DFT results

formula, space group, theory, remark, result
A15 trivanadium silicide, "Pm-3n, no. 223", LDA, -, volume of the conventional unit cell 97.93 Å³; number of formula units Z 2
Na3TaS2Se2, Fmm2, vdW-DF2, -, unit cell volume (32 atoms) 846.4 Å³
Ag2GeS3, "Cmc21, no. 36", r2SCAN, -, cell volume V (Z = 4) 536.7 Å³
Ce2Pt3ZnSi4, P-4m2, r2SCAN, -, unit cell volume (Z = 1) 178.5 Å³; volume per atom 17.85 Å³
TiSn4, "Cmmm, no. 65", rVV10, -, unit cell volume 265.3 Å³; number of atoms in the cell 10; volume per atom 26.53 Å³
Tl2Hg3S4, "C2/c, no. 15", BEEF-vdW, it relaxed far from the starting structure, volume of the unit cell (Z = 4) 1117 Å³; volume per atom 31.03 Å³
La3Ni2Cu9, "Immm, no. 71", r2SCAN, -, cell volume V 460.0 Å³; number of atoms in the cell 28; volume per atom 16.43 Å³
InBiO4, "C2/c, no. 15", HSE06, -, conventional cell volume 300.3 Å³; number of formula units Z 4
TaCrSiC3, "P3m1, no. 156", PET-OMat-S (machine-learned potential), -, unit cell volume (6 atoms) 70.97 Å³
YIn2AlAs4, I4/mmm, r2SCAN, -, conventional cell volume 360.6 Å³; number of atoms in the cell 16
DyPtBi, "F-43m, no. 216", revTPSS, -, unit-cell volume 294.1 Å³; number of atoms in the cell 12; volume per atom 24.51 Å³
MgIn2Se4 (magnesium indium selenide), "I-4, no. 82", PET-MAD-S 1.6 (machine-learned potential), -, cell volume V (Z = 2) 403.2 Å³; volume per atom 28.80 Å³
SrNiSiN, "P4/nmm, no. 129", SevenNet-0 (machine-learned potential), doubtful: it relaxed to a cell whose proportions differ from the given one's by over 8%, volume of the conventional unit cell 126.4 Å³; number of atoms in the cell 8; volume per atom 15.79 Å³
NaNbCl6 (sodium hexachloroniobate), "P21/c, no. 14", r2SCAN+rVV10, -, volume of the conventional unit cell 801.9 Å³; number of formula units Z 4
Cs4Ag2TaSbTe8, C2, r2SCAN+rVV10, -, unit cell volume 1284 Å³; number of atoms in the cell 32
AgTe3, "Im-3m, no. 229", PET-OMat-S (machine-learned potential), -, unit-cell volume (Z = 2) 230.5 Å³
Ta2WCu, "P4/mmm, no. 123", LDA, -, unit cell volume 60.73 Å³; number of formula units Z 1; volume per atom 15.18 Å³
Ca2Ag5Zn5, "Cmmm, no. 65", r2SCAN+rVV10, -, conventional cell volume (Z = 2) 450.5 Å³; volume per atom 18.77 Å³
NiPd3Zn, "P4/nmm, no. 129", r2SCAN, -, cell volume V (20 atoms) 273.8 Å³
Ti2Te2S, "R-3m, no. 166", r2SCAN+rVV10, -, cell volume (hexagonal axes) 331.2 Å³; number of formula units Z 3
dhcp lanthanum, "P63/mmc, no. 194", HSEsol, -, unit-cell volume (4 atoms) 146.1 Å³
Al6P2AsSb3, "P3m1, no. 156", HSE06, -, conventional cell volume 301.7 Å³; number of atoms in the cell 12
La6GeBi2, "Amm2, no. 38", r2SCAN+D3(BJ), -, volume of the conventional unit cell 582.0 Å³; number of formula units Z 2
NaYSe2, "R-3m, no. 166", MACE-MPA-0 (machine-learned potential), -, unit-cell volume (hexagonal axes) 315.3 Å³; number of formula units Z 3